Simulation summary

compound & space group & case & theory & remark & surface energy [J/m²] \\
\hline
RuPt₅Pd₄ (1 0 1) surface & P4/mmm, #123 & 10.8 Å film & DFT (PBEsol) & - & 2.29 \\
Ca4MgNiSi2 & I4/mcm & (101) surface, no spin & r2SCAN meta-GGA & - & 0.85 \\
La₃BN₃ (1 0 1) surface & P4/mmm, #123 & - & DFT (PBEsol) & - & 1.25 \\
yttrium oxycyanamide (101̄1) surface & P6₃/mmc, #194 & terminated by O over N & r2SCAN meta-GGA & - & 1.13 \\
Hf4CoPd11 & C2/m & (100) surface & r2SCAN meta-GGA & - & 1.96 \\
CuZn₂GaS₄ (1 0 2) surface & I4̄, #82 & - & r2SCAN meta-GGA & - & 0.57 \\
olivine-type CaMnGeO₄ (1 0 1) surface & - & - & r2SCAN+U & - & 1.19 \\
yttrium fluorosulfide (0001) surface & P6₃/mmc, #194 & - & r2SCAN+rVV10 & - & 1.04 \\
Ba3V2O8 & R-3m & (01-15) surface & r2SCAN meta-GGA & - & 0.64 \\
AgCu₂TaTe₄ (1 0 2) surface & P4̄2m, #111 & - & r2SCAN meta-GGA & - & 0.48 \\
Ni4Au2Si7 & C2/m & (113) surface, no spin & r2SCAN meta-GGA & - & 1.52 \\
Ta₂PtBe₂ (2 1 0) surface & P4/mbm, #127 & - & r2SCAN meta-GGA & - & 3.23 \\
lautite (CuAsS) & - & (2 0 1) surface & r2SCAN meta-GGA & - & 0.46 \\
AgZn₂InSe₄ (1 0 1) surface & I4̄, #82 & - & r2SCAN+rVV10 & - & 0.66 \\
Bi₂InSbTe₆ (0 1 0) surface & Imm2, #44 & 12.7 Å film & r2SCAN meta-GGA & doubtful: it includes the strain energy of another functional's geometry & 0.09 \\
Hf2Mo2C3 & C2/m & (110) surface, 9.0 Å film & PET-OMat-S (machine-learned potential) & - & 2.49 \\